Q: What does r2SCAN+D3(BJ)-ATM give for Ru4Al3In9 in P1, #1 (+2.4% biaxial strain in the (001) plane)?
A: The energy relative to the unstrained cell is 12.17 meV/atom and the mean in-plane stress, positive in tension is 3.710 GPa.

Q: What does DFT-r2SCAN give for Cd3Zn2Te5 in Imm2, #44?
A: The lowest optical phonon at the zone centre (negative if imaginary) is 31.81 cm⁻¹, the mean lattice thermal conductivity at 300 K is 4.279 W/(m K) and the mean lattice thermal conductivity at 300 K with a single isotope of each element is 4.342 W/(m K).

Task: estimate the DFT-r2SCAN result for Ba2Yb(BO3)2Cl in P21/m.
Answer: formation energy -3.10 eV/atom

Q: What does r2SCAN+rVV10 with HSE06 band edges give for a chlorine monovacancy in InSb2S4Cl in C2/m, #12 (remark: further charges may be stable)?
A: The transition level above valence band (+1/-1) is 1.97 eV and the transition level below conduction band (+1/-1) is 0.23 eV.

Q: What does DFT-r2SCAN give for CaYZn in I4mm, #107?
A: The field gradient Vzz (Ca) is -1.04 ×10²¹ V/m², the field gradient's asymmetry (Ca) is 0.00, the quadrupole coupling size (Ca) is 1.03 MHz, the highest NQR line (Ca) is 0.221 MHz, the field gradient Vzz (Y) is -0.03 ×10²¹ V/m² and the field gradient Vzz (Zn) is 0.41 ×10²¹ V/m².

Q: What does MACE-MPA-0 (machine-learned potential) give for SrCdCu4O6 in Pmm2 (+3.6% biaxial strain in the (001) plane)?
A: The lowest optical phonon at the zone centre (negative if imaginary) is 48.41 cm⁻¹.

Q: What does DFT-r2SCAN give for Sr2AuZn2 in Amm2?
A: The resistivity times mean free path along worst axis is 14.7 ×10⁻¹⁶ Ω m².

Task: estimate the DFT-r2SCAN result for RbNaGeO3 in Pna21, #33.
Answer: energy above hull 0.0 meV/atom, cohesive energy 4.30 eV/atom and density 4.13 g/cm³

Q: What does DFT-r2SCAN give for RbNdTa2O6 in P4/mmm, #123 (no spin) (remark: 4f levels left out)?
A: The theoretical band gap is 0.00 eV.

Task: estimate the r2SCAN+rVV10 shifted to the HSE06 gap result for RbGd2AgS4 in Cmcm, #63.
Answer: theoretical onset above band gap 0.33 eV, onset of direct absorption at 10 per μm 3.43 eV, direct absorption at 589 nm 0.00 per μm and efficiency of an ideal solar cell 0.5 μm thick by direct absorption 8.5 %

Q: What does optPBE-vdW give for Zr3S5Te in P3m1, #156?
A: The density of states within about 0.2 eV of the Fermi level is 0.235 states/eV per atom, the shear modulus (Hill average) is 18.86 GPa, the Young's modulus (Hill average) is 46.64 GPa, the elastic constant C11 is 106.6 GPa, the elastic constant C12 is 22.01 GPa and the elastic constant C13 is 7.90 GPa.

Task: estimate the DFT-r2SCAN result for PaPt2Zn in R-3m, #166.
Answer: reflectance (450 nm) 52 %, reflectance (550 nm) 53 %, reflectance (633 nm) 55 % and reflectance (650 nm) 56 %

Q: What does DFT-PBEsol give for Zn2SbTi3O8 in R-3m, #166?
A: The volume is 11.4 Å³/atom.

Task: estimate the r2SCAN+rVV10 result for BaCaCdBr6 in P-31c, #163.
Answer: nearest neighbours (Cd–Br) 2.78 Å, nearest neighbours (Ca–Br) 2.88 Å and nearest neighbours (Ba–Br) 3.21 Å

Task: estimate the HSE06 with spin–orbit coupling result for hole carriers in TiGeO4 in P21/c, #14.
Answer: Seebeck coefficient at 600 K (doping 1e+18 per cm³) 645 μV/K, Seebeck coefficient at 600 K (doping 1e+19 per cm³) 447 μV/K, Seebeck coefficient at 600 K (doping 1e+20 per cm³) 253 μV/K and Seebeck coefficient at 600 K (doping 1e+21 per cm³) 92 μV/K

Task: estimate the r2SCANh result for Hf2SnS4Se2 in P3m1, #156 (-0.75% biaxial strain in the (0001) plane).
Answer: theoretical smallest direct gap 2.151 eV and median energy of the optical transitions 5.817 eV

Q: What does r2SCAN+rVV10 give for C16H14Cr2O4Se in C2/c, #15?
A: The electrons per atom (filled shells, Cr 3d) is 5.1, the band centre from the valence band top (filled shells, Cr 3d) is -1.73 eV, the electrons per atom (filled shells, H 1s) is 0.6, the band centre from the valence band top (filled shells, H 1s) is -6.23 eV, the electrons per atom (filled shells, C 2p) is 2.7 and the band centre from the valence band top (filled shells, C 2p) is -5.43 eV.

Q: What does r2SCAN+rVV10 give for a-Si0.67La0.2Zr0.13O1.051N0.566 (remark: a learned potential made the glass; this method failed its lab check; its conductivities tend to be low)?
A: The Allen-Feldman thermal conductivity (600 K) is 0.933 W/(m K).

Task: estimate the r2SCAN+U result for Cr2(PO4)(P2O7) in C2/c, #15.
Answer: energy above hull 12 meV/atom and density 3.24 g/cm³

Q: What does r2SCAN+rVV10 give for La5AuS4 in C2/m, #12?
A: The states at Fermi level with spin-orbit coupling is 0.63 per eV per atom.

Q: What does DFT-PBEsol give for ScTiV2P2 in I4mm, #107 (on the lattice of ScZrV2P2)?
A: The lowest optical phonon at the zone centre (negative if imaginary) is 179.1 cm⁻¹.

Q: What does DFT-r2SCAN give for CaY4S7 in Cm, #8?
A: The energy above hull is 27 meV/atom, the cohesive energy is 5.66 eV/atom and the density is 3.70 g/cm³.

Task: estimate the DFT-HSE06 result for CdHg2ZnTe4 in Pm, #6.
Answer: theoretical band gap 0.79 eV

Q: What does DFT-r2SCAN give for LaScCu2Sn2 in P-3m1, #164?
A: The electrons per atom (filled shells, Cu 3d) is 9.7, the band centre from the Fermi level (filled shells, Cu 3d) is -3.29 eV, the electrons per atom (filled shells, Sn 5s) is 1.4, the band centre from the Fermi level (filled shells, Sn 5s) is -7.77 eV, the electrons per atom (filled shells, Sn 5p) is 3.3 and the band centre from the Fermi level (filled shells, Sn 5p) is -2.53 eV.

Task: estimate the revTPSS result for RhCu7 in P-6m2, #187.
Answer: theoretical band gap 0.00 eV

Task: estimate the DFT-r2SCAN result for Ni5RuGa6 in Cmmm, #65.
Answer: unscreened plasma energy of free electrons 4.88 eV, least unscreened plasma energy over polarisations 4.45 eV, lowest plasmon 18.76 eV, plasmonic quality −ε1/ε2 at 633 nm 0.15, sunlight absorbed by an opaque piece 41 % and daylight through a 10 nm film 37 %

Task: estimate the DFT-HSE06 result for SiCO2Cl in C2/m.
Answer: theoretical band gap 2.43 eV

Task: estimate the DFT-r2SCAN result for K3TlNp2O9 in P-3m1, #164.
Answer: energy above hull 24 meV/atom, cohesive energy 5.03 eV/atom, density 6.78 g/cm³ and formation energy with spin-orbit coupling -2.466 eV/atom

Task: estimate the DFT-r2SCAN result for ScRhSi3 in Cmmm, #65.
Answer: mean Bader charge (Sc) 1.62 e, mean Bader charge (Rh) -2.00 e and mean Bader charge (Si) 0.12 e

Q: What does DFT-r2SCAN give for NaGdFeH6 in F-43m?
A: The magnetisation is 1.02 T.

Q: What does BLYP give for K4Si23 clathrate?
A: The longitudinal speed of sound is 7.06 km/s, the transverse speed of sound is 4.43 km/s and the Debye temperature is 522 K.
Experiment gives it a Debye temperature of 577 K (type-I clathrate).

Q: What does DFT-r2SCAN give for CoPtCuGa in F-43m, #216?
A: The electrons per atom (filled shells, Co 3d) is 7.8, the band centre from the Fermi level (filled shells, Co 3d) is -2.30 eV, the electrons per atom (filled shells, Pt 5d) is 9.1, the band centre from the Fermi level (filled shells, Pt 5d) is -3.98 eV, the electrons per atom (filled shells, Cu 3d) is 9.7 and the band centre from the Fermi level (filled shells, Cu 3d) is -2.95 eV.